Computed values

Q: What does HSE06 hybrid DFT give for ZrTe$_2$ [Fd-3m, #227] (on the lattice of TiTe2)?
A: The lowest q = 0 optical phonon frequency ν$_{opt}$ (minus sign if imaginary) is 64.37 1/cm.

Q: What does r²SCAN with HSE06 band edges give for Tb on Rb's site in Rb2TbYO4 [P-3m1]?
A: The ZPL for capture of a valence-band hole (initial charge state +1) is 4.32 eV, the Franck–Condon relaxation energy on hole trapping by the +1 charge state is 1.29 eV, the avg. phonon energy (h⁺ capture at q = +1) is 39 meV, the lower bound on the electron–phonon coupling strength (Huang–Rhys S) for hole capture at defect charge +1 is 33.3, the classical NMP hole-capture barrier (initial charge state +1) is 1.77 eV and the emission peak energy for radiative hole capture in charge state +1 is 3.03 eV.

Q: What does r²SCAN+rVV10 give for ZnTlAlSiAs$_4$ [I-4, #82]?
A: The mean atomic volume is 23.5 A^3/atom.

Task: estimate the HSEsol result for a two-dimensional crystal of YFBr$_2$.
Answer: E$_{vac}$ − E$_{VBM}$ 8.30 eV